First-principles data

compound	symmetry	method	result
Ge2S3F2	P-3c1	r2SCAN+rVV10	volume of the conventional unit cell (Z = 2) 310.1 Å³
ZrScHg₆	P-6m2	MACE-MPA-0 (machine-learned potential)	unit cell volume 176.5 Å³; number of atoms in the cell 8; volume per atom 22.07 Å³
aluminum oxide (Al₂O₃)	Pnnm	DFT (PBEsol)	cell volume V 135.9 Å³; number of formula units Z 2
Ti₂V₂Au	I4/mmm	DFT (r2SCAN)	volume of the unit cell 153.0 Å³; number of atoms in the cell 10